Simulation summary

Ti3GaC [Cmcm], (001) surface by DFT (PBEsol) → surface formation energy 2.3 J m-2
SrCa2SnTe4 [P2/m, #10] by r2SCAN+rVV10 → C44 35.4 GPa, C55 35.1 GPa, C66 25.1 GPa, C15 -12.7 GPa, C25 12.6 GPa, C35 0.4 GPa
Li3Hf9N11 [P2/m, #10] by r2SCAN meta-GGA → V/N 11 Å³/atom
LiIn2GaI4 [P2/m, #10] by r2SCAN+rVV10 → conduction-band density-of-states effective mass 0.38 mₑ, effective density of states for electrons at T = 300 K 6e+18 cm^-3, energy separation to the next conduction band 0.01 eV, effective hole mass 0.25 mₑ, DOS effective mass m*_DOS (holes) 0.24 mₑ, effective density of states in the valence band at 300 K 2.9e+18 cm^-3
rhombohedral CaPdF6(01-12)/orthorhombic Si2N2O(010) interface, lattice match 2 by r2SCAN+rVV10 → W_sep 1.86 J m-2, shortest distance across the interface 1.58 Å, interface dipole Δ 1.39 eV
YNbN2 [P63/mmc] by r2SCAN meta-GGA → ratio of bulk modulus to shear modulus 1.48, longitudinal acoustic velocity 8.10 km/s, transverse wave speed cT 4.83 km/s, Debye sound velocity vD 5.35 km/s, Debye temp. 692 K, amorphous limit of the lattice thermal conductivity 1.9 W/m·K
Ca2Hf3O8 [C2/m] by PBE0 (remark: without LO-TO splitting) → ω_max(Γ) 665 cm^-1
RbEuMo2O8 [P4/nnc] by r2SCAN meta-GGA → V/N 16 Å³/atom
C22H24S4 [P-1, #2] by r2SCAN+D3(BJ) (remark: without LO-TO splitting) → ω_max(Γ) 3212 cm^-1
Ca2TiNbO6 [P21/m, #11] by r2SCAN+U → G-modulus 88.5 GPa, modulus of elasticity 226 GPa, Poisson's ratio 0.27, ρ 4.43 g/cc, bulk modulus of elasticity 166 GPa, elastic anisotropy (universal index) 0.15
La3Ni4Ga2 [C2/m, #12] by r2SCAN meta-GGA → total e–ph coupling constant 0.71, percentage of the electron-phonon coupling constant λ from the three lowest branches 26 %, superconducting critical temperature Tc 3.0 K, anisotropic Tc 3.3 K, superconducting transition temperature from the McMillan formula 3.3 K, critical temperature Tc estimated with the Allen–Dynes equation 3.4 K
Cu3(P2O7)2 [P-1, #2] by HSE06 hybrid DFT → theoretical bandgap 1.8 eV
α-quartz SiO2, Cu(i)-B(Si) pair by r2SCAN meta-GGA (remark: the host may rearrange around B_Si–Cu_i(-2)) → (2−/0) thermodynamic transition level above the valence band edge 5.70 eV
ordered In3.5Ga0.5Bi [C2/c, #15] by r2SCAN+rVV10 → average QTAIM charge of In 0.14 e, average QTAIM charge of Ga -0.32 e, average QTAIM charge of Bi -0.33 e
MgIn2VF6 [Fm-3m, #225] by r2SCAN+U → volume magnetization μ0M 0.25 T
C28H18N4O8Zn2 [P-1] by r2SCAN+rVV10 → bulk elastic modulus 21 GPa
perovskite NaNiF3 by r2SCAN+U → energy above the convex hull 0.0 meV per atom, ρ 4.08 g/cc
TiNbAs2 [P21/m, #11] by r2SCAN meta-GGA (remark: the magnetic order is undecided) → total magnetic moment per atom 0.0 μB/atom
RbMgPuSe3 [Cmcm, #63] by r2SCAN+rVV10 → energy above the convex hull 36 meV per atom, energy of cohesion 4.08 eV per atom, ρ 5.38 g/cc, heat of formation with spin-orbit effects included -1.650 eV per atom
KCuAl2Se4 [I-4, #82] by LC-ωPBE → theoretical bandgap 7.0 eV
cubic Cs2PtCl6(110)/cubic GaAs(110) interface by r2SCAN+rVV10 → W_sep 0.221 J m-2, shortest distance across the interface 2.47 Å, interface dipole Δ 0.716 eV
Fe3CoAs4 [Pm] by r2SCAN meta-GGA → PDOS(EF) of iron 3d orbitals per eV per atom of Fe 0.52, PDOS(EF) of cobalt 3d orbitals per eV per atom of Co 0.46, PDOS(EF) of arsenic 4s orbitals per eV per atom of As 0.026, PDOS(EF) of arsenic 4p orbitals per eV per atom of As 0.13
AuZn4Ga [Imma, #74] by r2SCAN meta-GGA → electric field gradient Vzz at Ga -9.18 ×10²¹ V/m², asymmetry parameter η of the Ga EFG tensor 0.09, magnitude of the Ga quadrupole coupling constant 38.0 MHz, highest NQR transition frequency for Ga 19.0 MHz
Sr2GaSn [P21/m, #11] by r2SCAN meta-GGA → PDOS(EF) of strontium 4d orbitals per eV per atom of Sr 0.41, PDOS(EF) of gallium 4s orbitals per eV per atom of Ga 0.010, PDOS(EF) of gallium 4p orbitals per eV per atom of Ga 0.72, PDOS(EF) of tin 5s orbitals per eV per atom of Sn 0.006, PDOS(EF) of tin 5p orbitals per eV per atom of Sn 0.25
Fm-3m ZrO2(111) on Fd-3m Ge(111) by r2SCAN+rVV10 → W_sep 0.83 J m-2, shortest distance across the interface 1.92 Å, interface dipole Δ -0.53 eV
normal spinel Mg2SnO4 [Fd-3m, #227], positive charge carriers (holes) by HSE06 with spin–orbit coupling → thermoelectric power at 900 K and a carrier density of 1e+18 cm⁻³ 855 μV K⁻¹, thermoelectric power at 900 K and a carrier density of 1e+19 cm⁻³ 657 μV K⁻¹, thermoelectric power at 900 K and a carrier density of 1e+20 cm⁻³ 459 μV K⁻¹, thermoelectric power at 900 K and a carrier density of 1e+21 cm⁻³ 263 μV K⁻¹
AgHgBr2Cl [P21/m, #11] by r2SCAN+rVV10 → intralayer electron effective mass 0.32 mₑ, conduction-band density-of-states effective mass 0.34 mₑ, effective density of states for electrons at T = 300 K 4.9e+18 cm^-3, energy separation to the next conduction band 0.58 eV, effective hole mass 1.2 mₑ, effective mass of holes within the layers 1.0 mₑ
LuOI [P4/nmm, #129] by r2SCAN+rVV10 → one-dimensional rms displacement of Lu atoms at 0 K 0.031 Å, one-dimensional rms displacement of O atoms at 0 K 0.052 Å, one-dimensional rms displacement of I atoms at 0 K 0.043 Å
Mg4Pt7Ga6 [Im-3m, #229] by r2SCAN meta-GGA → Pt 5d electron count per atom (filled states) 9.1, platinum 5d band centre (filled states only, Fermi level at zero) -3.48 eV, Ga 4s electron count per atom (filled states) 1.3, gallium 4s band centre (filled states only, Fermi level at zero) -6.76 eV, Ga 4p electron count per atom (filled states) 2.5, gallium 4p band centre (filled states only, Fermi level at zero) -3.56 eV
SrMgAgAl2 (0 1 0) [Imm2, #44], 9.0-Å-thick slab by HSE06 hybrid DFT → theoretical bandgap 0.0 eV
zircon-type ZrSiO4(110)/body-centered cubic W(110) interface by r2SCAN+rVV10 (remark: this method missed its lab check) → film k-value (static, out-of-plane) 12.4
TbIr3B2 [P6/mmm, #191] by r2SCAN with spin–orbit coupling (remark: The undoped crystal's own electrons and holes change the coefficient by 10 μV/K or more up to 10²¹ per cm³ at 300 K, up to 10²¹ at 600 K and up to 10²¹ at 900 K, and the second set's often at heavier doping and lower temperature too. Those values, of which some even have their sign reversed, hang on the overlap, and on giving electrons and holes the same relaxation time. r2SCAN can close a real gap. In the DFT code and without spin-orbit coupling, HSE06 gives these bands no gap) → intrinsic σ/τ at 300 K 350 ×10¹⁸ per Ω m s, intrinsic σ/τ at 600 K 360 ×10¹⁸ per Ω m s, intrinsic σ/τ at 900 K 360 ×10¹⁸ per Ω m s